Calculated properties

compound; theory; specific heat c_v at 298 K [kJ/(kg K)]
NASICON-type sodium titanium phosphate; DFT (r2SCAN); 0.728